* Ga$_2$SeTe$_2$ (Cc): MACE-MPA-0 (machine-learned potential) volume of the unit cell 621.2 Å³, number of atoms in the cell 20
* CeSeF (P4/nmm): DFT-r2SCAN volume of the unit cell (6 atoms) 120.4 Å³
* Pb$_2$Si (Fm$\bar{3}$m): WC volume of the unit cell 341.7 Å³, number of atoms in the cell 12, volume per atom 28.48 Å³
* SnHfS$_2$Se$_2$ (C2/m): rev-vdW-DF2 volume of the unit cell (Z = 2) 292.7 Å³, volume per atom 24.39 Å³
* YPd$_2$Pb$_2$ (I4/mmm): DFT-PBEsol volume of the unit cell (Z = 2) 232.3 Å³, volume per atom 23.23 Å³
* MgTi$_2$O$_4$ (Fd$\bar{3}$m): DFT-PBEsol volume of the unit cell 599.2 Å³, number of atoms in the cell 56
* Hf3TeSe8 (R-3m): rVV10 volume of the unit cell (hexagonal axes) 980.9 Å³, number of atoms in the cell 36
* InScGaAlO$_6$ (Cm): DFT-PBE volume of the unit cell (Z = 2) 244.3 Å³
* monoclinic hafnium(IV) oxide: DFT-PBE volume of the unit cell 140.0 Å³, number of atoms in the cell 12, volume per atom 11.67 Å³
* LiIr$_3$ (Imm2): DFT-r2SCAN volume of the unit cell 108.7 Å³, number of formula units Z 2
* (AsCl$_4$)(BrCl$_2$) (P$\bar{4}$2$_1$m): r2SCAN+D4 volume of the unit cell (16 atoms) 497.1 Å³
* B2 ScIr (Pm-3m): DFT (LDA) volume of the unit cell 31.56 Å³, number of atoms in the cell 2
* antimony(III) oxide fluoride (Cmcm): DFT-PBE volume of the unit cell 235.7 Å³, number of atoms in the cell 12
* rubidium germanium triiodide (R3c): r2SCAN+rVV10 volume of the unit cell (hexagonal axes, Z = 6) 1225 Å³
* CdO (Pm-3n): r2SCAN+D3(BJ)-ATM volume of the unit cell (Z = 6) 238.4 Å³
* Li3LaSb2 (P-3m1): LC-ωPBE volume of the unit cell 135.6 Å³, number of atoms in the cell 6
* SbTe2 (P-3m1): r2SCAN+rVV10 volume of the unit cell 95.43 Å³, number of formula units Z 1, volume per atom 31.81 Å³
* SrPdGa$_3$ (Cmcm): DFT-r2SCAN volume of the unit cell 403.0 Å³, number of atoms in the cell 20, volume per atom 20.15 Å³
* Zr$_4$TaGe$_3$ (I4/mcm): DFT-r2SCAN volume of the unit cell (Z = 4) 605.2 Å³, volume per atom 18.91 Å³
* CdZnSSe (P3m1): DFT (LDA) volume of the unit cell 182.4 Å³, number of formula units Z 2
* ZnAl2SnAs4 (I-42m): DFT-r2SCAN volume of the unit cell (16 atoms) 384.5 Å³, volume per atom 24.03 Å³
* nickel monoaluminide (P2$_1$3): r2SCAN+SOC volume of the unit cell (8 atoms) 95.96 Å³, volume per atom 11.99 Å³
* MgBe$_2$Te$_3$ (Imm2): DFT-PBEsol volume of the unit cell (Z = 2) 304.2 Å³, volume per atom 25.35 Å³
* Zr2NiSb2 (P63/mmc): DFT-r2SCAN volume of the unit cell 207.5 Å³, number of formula units Z 2
* PtAl$_4$Si (P4/mmm): r2SCAN+rVV10 volume of the unit cell (Z = 1) 103.6 Å³
* TiW$_2$NbC$_2$ (Pm): r2SCAN+rVV10 volume of the unit cell (Z = 1) 76.71 Å³
* Mg3Ga (R-3m): DFT-r2SCAN volume of the unit cell (hexagonal axes) 961.8 Å³, number of atoms in the cell 48
* Sr$_4$InGa$_5$Si$_2$ (Imm2): DFT-r2SCAN volume of the unit cell (24 atoms) 617.6 Å³
* Ba2TaMoO6 (Fm-3m): r2SCANh volume of the unit cell (Z = 4) 550.0 Å³, volume per atom 13.75 Å³
* CaNi2P2 (I4/mmm): DFT-HSE06 volume of the unit cell (10 atoms) 140.0 Å³
* EuDy$_2$S$_4$ (Pnma): DFT-r2SCAN volume of the unit cell (28 atoms) 671.4 Å³, volume per atom 23.98 Å³
* AuSb (Cmcm): DFT-HSE06 (remark: doubtful: it relaxed to a cell whose proportions differ from the given one's by over 8%) volume of the unit cell 204.0 Å³, number of atoms in the cell 8